Computed values

[r²SCAN+rVV10] Cl3Cs6F2H [C2/m]: formation energy = -2.15 eV/atom
[r²SCAN+U] Cs2FeO4 [Pnma]: Pugh's ratio B/G = 2.11, v_l = 3.12 km s⁻¹, shear sound velocity = 1.68 km s⁻¹, average sound velocity = 1.88 km s⁻¹, Θ_D = 203 K, κ_L,min = 0.47 W/m·K
[r²SCAN] Ba8GeSn2 [C2/m]: formation energy = -0.53 eV/atom
[r²SCAN] Ca2ScTaO6 [P21/m]: size of the Ta NMR quadrupolar coupling C_Q = 2036 MHz, Ta NQR frequency ν_NQR (highest line) = 435 MHz
[r²SCAN] CoCuPt2 [P4/mmm]: mean atomic volume = 13.4 A^3/atom
[r²SCAN] GaNi14Ti [P4/mmm]: Ti local moment = -0.23 Bohr magnetons
[r²SCAN shifted to the HSE06 gap] Al5S21Y9 [R3]: n_o(589 nm) = 2.59, refractive index for 589 nm light polarised parallel to the c-axis = 2.58
[r²SCAN] O12Pa3SbTl4 [Im-3m]: theoretical energy gap including spin-orbit interaction = 2.27 eV